Calculated properties

Task: estimate the r2SCAN+rVV10 result for Rb$_4$HgP$_2$S$_8$ (space group #2).
Answer: electron density of states mass 1.8 m_e, effective density of conduction states at 300 K 6.1e+19 per cm³, distance to the next conduction band 0.06 eV, hole mass 1.6 m_e, hole density of states mass 2.4 m_e and effective density of valence states at 300 K 9.2e+19 per cm³

Task: estimate the r2SCAN result for CsVN2 (space group Fd-3m).
Answer: electron density of states mass 0.71 m_e, effective density of conduction states at 300 K 1.5e+19 per cm³, distance to the next conduction band 0.00 eV, hole mass 0.32 m_e, hole density of states mass 2.9 m_e and effective density of valence states at 300 K 1.3e+20 per cm³

Q: What does r2SCAN give for Zn$_4$FeSe$_5$ (space group #8)?
A: The electron density of states mass is 8.8 m_e, the effective density of conduction states at 300 K is 6.6e+20 per cm³, the distance to the next conduction band of its spin is 0.23 eV, the hole mass is 12 m_e, the hole density of states mass is 7.8 m_e and the effective density of valence states at 300 K is 5.5e+20 per cm³.

Q: What does r2SCAN+U give for TlHgUBr6 (space group P-31c)?
A: The electron density of states mass is 20 m_e, the effective density of conduction states at 300 K is 2.3e+21 per cm³, the distance to the next conduction band of its spin is 0.00 eV, the hole mass is 3.9 m_e, the hole density of states mass is 3.4 m_e and the effective density of valence states at 300 K is 1.6e+20 per cm³.

Q: What does r2SCAN give for RbNdF4 (space group Pnma)?
A: The electron density of states mass is 0.63 m_e, the effective density of conduction states at 300 K is 1.3e+19 per cm³, the distance to the next conduction band is 0.05 eV, the hole mass is 17 m_e, the hole density of states mass is 20 m_e and the effective density of valence states at 300 K is 2.3e+21 per cm³.

Task: estimate the r2SCAN result for Li$_3$LaSm$_2$Se$_6$ (space group #12).
Answer: electron density of states mass 1.1 m_e, effective density of conduction states at 300 K 3.1e+19 per cm³, distance to the next conduction band 0.40 eV, hole mass 0.83 m_e, hole density of states mass 1.9 m_e and effective density of valence states at 300 K 6.3e+19 per cm³

Task: estimate the r2SCAN result for K$_2$TlYF$_6$ (space group #146).
Answer: electron density of states mass 1.2 m_e, effective density of conduction states at 300 K 3.5e+19 per cm³, distance to the next conduction band 1.01 eV, hole mass 3.2 m_e, hole density of states mass 6.2 m_e and effective density of valence states at 300 K 3.9e+20 per cm³

Task: estimate the r2SCAN+rVV10 result for Bi$_2$TeSeBr$_2$ (space group #156).
Answer: electron density of states mass 0.60 m_e, effective density of conduction states at 300 K 1.2e+19 per cm³, distance to the next conduction band 0.70 eV, hole mass 1.2 m_e, hole density of states mass 2.6 m_e and effective density of valence states at 300 K 1.1e+20 per cm³

Q: What does r2SCAN+rVV10 give for C$_{18}$H$_{16}$ (space group #15)?
A: The electron density of states mass is 2.5 m_e, the effective density of conduction states at 300 K is 9.9e+19 per cm³, the distance to the next conduction band is 0.00 eV, the hole mass is 6.6 m_e, the hole density of states mass is 9.0 m_e and the effective density of valence states at 300 K is 6.8e+20 per cm³.

Task: estimate the r2SCAN result for K$_3$YAc$_2$O$_6$ (space group #12).
Answer: electron density of states mass 0.45 m_e, effective density of conduction states at 300 K 7.7e+18 per cm³, distance to the next conduction band 1.07 eV, hole mass 3.5 m_e, hole density of states mass 12 m_e and effective density of valence states at 300 K 9.8e+20 per cm³

Q: What does r2SCAN give for CsRu(PO$_4$)$_2$ (space group #147)?
A: The electron density of states mass is 6.9 m_e, the effective density of conduction states at 300 K is 4.6e+20 per cm³, the distance to the next conduction band of its spin is 0.16 eV, the hole mass is 5.4 m_e, the hole density of states mass is 5.5 m_e and the effective density of valence states at 300 K is 3.2e+20 per cm³.

Q: What does r2SCAN+rVV10 give for InS (space group P63/mmc)?
A: The electron density of states mass is 0.18 m_e, the effective density of conduction states at 300 K is 1.9e+18 per cm³, the distance to the next conduction band is 0.80 eV, the hole mass is 0.42 m_e, the hole density of states mass is 0.85 m_e and the effective density of valence states at 300 K is 2e+19 per cm³.

Task: estimate the r2SCAN+U result for CaCr$_2$(PO$_4$)$_2$ (space group #2).
Answer: electron density of states mass 9.9 m_e, effective density of conduction states at 300 K 7.9e+20 per cm³, distance to the next conduction band of its spin 0.01 eV, hole density of states mass 12 m_e, effective density of valence states at 300 K 1.1e+21 per cm³ and distance to the next valence band of its spin 0.02 eV

Task: estimate the r2SCAN+rVV10 result for BaAu2GeSe3S (space group P1).
Answer: electron density of states mass 0.52 m_e, effective density of conduction states at 300 K 9.4e+18 per cm³, distance to the next conduction band 1.49 eV, hole mass 0.48 m_e, hole density of states mass 0.63 m_e and effective density of valence states at 300 K 1.2e+19 per cm³

Task: estimate the r2SCAN result for Hf$_2$Pd$_2$AlSb (space group #122).
Answer: electron density of states mass 0.71 m_e, effective density of conduction states at 300 K 1.5e+19 per cm³, distance to the next conduction band 0.00 eV, hole mass 0.90 m_e, hole density of states mass 4.1 m_e and effective density of valence states at 300 K 2.1e+20 per cm³

Task: estimate the r2SCAN result for ThMgAsN (space group #166).
Answer: electron density of states mass 0.49 m_e, effective density of conduction states at 300 K 8.7e+18 per cm³, distance to the next conduction band 1.13 eV, hole mass 1.4 m_e, hole density of states mass 2.6 m_e and effective density of valence states at 300 K 1e+20 per cm³

Q: What does r2SCAN give for Ag$_2$Cr$_2$O$_7$ (space group #2)?
A: The electron density of states mass is 9.0 m_e, the effective density of conduction states at 300 K is 6.7e+20 per cm³, the distance to the next conduction band is 0.02 eV, the hole mass is 3.3 m_e, the hole density of states mass is 5.0 m_e and the effective density of valence states at 300 K is 2.8e+20 per cm³.

Q: What does r2SCAN give for Ca$_2$As$_2$O$_7$ (space group #2)?
A: The electron density of states mass is 0.49 m_e, the effective density of conduction states at 300 K is 8.6e+18 per cm³, the distance to the next conduction band is 1.56 eV, the hole mass is 6.6 m_e, the hole density of states mass is 9.1 m_e and the effective density of valence states at 300 K is 6.9e+20 per cm³.

Task: estimate the r2SCAN result for KLaMo2O8 (space group P-3m1).
Answer: electron density of states mass 4.2 m_e, effective density of conduction states at 300 K 2.2e+20 per cm³, distance to the next conduction band 0.00 eV, hole mass 4.8 m_e, hole density of states mass 12 m_e and effective density of valence states at 300 K 1.1e+21 per cm³

Task: estimate the r2SCAN+U result for Mg$_6$CoMnO$_8$ (space group #123).
Answer: electron density of states mass 17 m_e, effective density of conduction states at 300 K 1.7e+21 per cm³, distance to the next conduction band of its spin 0.49 eV, hole mass 2.3 m_e, hole density of states mass 5.9 m_e and effective density of valence states at 300 K 3.6e+20 per cm³

Q: What does r2SCAN+rVV10 give for C$_2$H$_{12}$B$_2$N$_2$ (space group #14)?
A: The electron density of states mass is 4.6 m_e, the effective density of conduction states at 300 K is 2.5e+20 per cm³, the distance to the next conduction band is 0.00 eV, the hole mass is 2.9 m_e, the hole density of states mass is 5.0 m_e and the effective density of valence states at 300 K is 2.8e+20 per cm³.

Task: estimate the r2SCAN result for BaTc2O8 (space group C2/m).
Answer: electron density of states mass 6.4 m_e, effective density of conduction states at 300 K 4.1e+20 per cm³, distance to the next conduction band 0.06 eV, hole mass 4.0 m_e, hole density of states mass 9.6 m_e and effective density of valence states at 300 K 7.5e+20 per cm³

Q: What does r2SCAN+rVV10 give for Rb5AmO4 (space group Pmmn)?
A: The electron density of states mass is 0.61 m_e, the effective density of conduction states at 300 K is 1.2e+19 per cm³, the distance to the next conduction band of its spin is 0.25 eV, the hole density of states mass is 22 m_e, the effective density of valence states at 300 K is 2.6e+21 per cm³ and the distance to the next valence band of its spin is 0.00 eV.

Task: estimate the r2SCAN+rVV10 result for Sr$_4$GeP$_4$ (space group #137).
Answer: electron density of states mass 0.91 m_e, effective density of conduction states at 300 K 2.2e+19 per cm³, distance to the next conduction band 0.49 eV, hole mass 1.1 m_e, hole density of states mass 2.3 m_e and effective density of valence states at 300 K 8.5e+19 per cm³

Task: estimate the r2SCAN+rVV10 result for Bi2GeS4 (space group R-3m).
Answer: electron density of states mass 0.48 m_e, effective density of conduction states at 300 K 8.4e+18 per cm³, distance to the next conduction band 0.77 eV, hole mass 0.53 m_e, hole density of states mass 1.7 m_e and effective density of valence states at 300 K 5.7e+19 per cm³

Q: What does r2SCAN+U+rVV10 give for FrFe$_2$Cl$_6$ (space group #5)?
A: The electron density of states mass is 10 m_e, the effective density of conduction states at 300 K is 8.2e+20 per cm³, the distance to the next conduction band of its spin is 0.02 eV, the hole mass is 20 m_e, the hole density of states mass is 11 m_e and the effective density of valence states at 300 K is 9.6e+20 per cm³.

Task: estimate the r2SCAN+rVV10 result for RbCuUSe$_3$ (space group #63).
Answer: electron density of states mass 4.7 m_e, effective density of conduction states at 300 K 2.5e+20 per cm³, distance to the next conduction band of its spin 0.13 eV, distance to the conduction bottom of the other spin 0.99 eV, hole mass 5.0 m_e and hole density of states mass 3.6 m_e

Q: What does r2SCAN give for Ag$_2$Ta$_2$O$_3$F$_6$ (space group #19)?
A: The electron density of states mass is 7.7 m_e, the effective density of conduction states at 300 K is 5.4e+20 per cm³, the distance to the next conduction band is 0.00 eV, the hole density of states mass is 34 m_e, the effective density of valence states at 300 K is 4.9e+21 per cm³ and the distance to the next valence band is 0.00 eV.

Task: estimate the r2SCAN result for ilmenite CdTiO$_3$.
Answer: electron density of states mass 8.3 m_e, effective density of conduction states at 300 K 6e+20 per cm³, distance to the next conduction band 0.41 eV, hole mass 2.0 m_e, hole density of states mass 9.6 m_e and effective density of valence states at 300 K 7.4e+20 per cm³

Task: estimate the r2SCAN+rVV10 result for Cs$_2$SrCaBi$_2$ (space group #115).
Answer: electron density of states mass 0.19 m_e, effective density of conduction states at 300 K 2.1e+18 per cm³, distance to the next conduction band 0.52 eV, hole mass 5.5 m_e, hole density of states mass 15 m_e and effective density of valence states at 300 K 1.5e+21 per cm³

Q: What does r2SCAN give for AgCuTiSe$_3$ (space group #11)?
A: The electron density of states mass is 3.5 m_e, the effective density of conduction states at 300 K is 1.6e+20 per cm³, the distance to the next conduction band is 0.04 eV, the hole mass is 0.43 m_e, the hole density of states mass is 1.0 m_e and the effective density of valence states at 300 K is 2.5e+19 per cm³.

Q: What does r2SCAN+U give for YUO$_4$ (space group #166)?
A: The electron density of states mass is 14 m_e, the effective density of conduction states at 300 K is 1.3e+21 per cm³, the distance to the next conduction band of its spin is 0.01 eV, the hole mass is 5.9 m_e, the hole density of states mass is 8.2 m_e and the effective density of valence states at 300 K is 5.9e+20 per cm³.